Computed values

r2SCAN meta-GGA run on LaIn2BiSe4 (space group P2/m, #10) finished: mean distance from In to its 6 nearest neighbours = 3.269 Å